With r²SCAN, we obtain for SrAg4Sn (F-43m, cubic) a cell volume V of 515.4 Å³, a number of atoms in the cell of 24 and a volume per atom of 21.48 Å³.

Calculations on MnAl4 (I4/m, tetragonal) with HSE12s (remark: doubtful) yield a unit cell volume (Z = 2) of 164.7 Å³.

Calculations on TaPtCu (Pnma, orthorhombic) with r²SCAN yield a cell volume of 178.9 Å³ and a number of atoms in the cell of 12.

Calculations on Sr2MgBr6 (C2/m, monoclinic) with r2SCAN+D3(BJ) yield a unit cell volume of 528.7 Å³, a number of atoms in the cell of 18 and a volume per atom of 29.37 Å³.

With r2SCAN-L, we obtain for ScLa (P-3m1, trigonal) a unit-cell volume of 122.4 Å³ and a number of formula units Z of 2.

Calculations on Gd2CuSi3 (Fmmm, orthorhombic) with r²SCAN yield a unit cell volume (48 atoms) of 914.9 Å³.

Calculations on sodium ferrite (NaFeO2) (I-42d, tetragonal) with PBE+U yield a unit cell volume (Z = 4) of 223.2 Å³ and a volume per atom of 13.95 Å³.

With HISS+SOC, we obtain for CdHg2Zn2Se5 (R3m, rhombohedral) a unit cell volume (hexagonal axes) of 784.0 Å³, a number of formula units Z of 3 and a volume per atom of 26.13 Å³.

Calculations on Ta10NbV (C2/m, monoclinic) with HSE yield a cell volume V of 425.5 Å³ and a number of formula units Z of 2.

Calculations on LaMn3Ni2 (P6/mmm, hexagonal) with r²SCAN yield a unit-cell volume of 101.0 Å³ and a number of formula units Z of 1.

With r²SCAN, we obtain for Mg2ZnWN4 (I-42m, tetragonal) a conventional cell volume (16 atoms) of 202.1 Å³.

With GGA-PBEsol, we obtain for La2AsS (P4/mmm) a unit cell volume of 106.2 Å³, a number of formula units Z of 1 and a volume per atom of 26.54 Å³.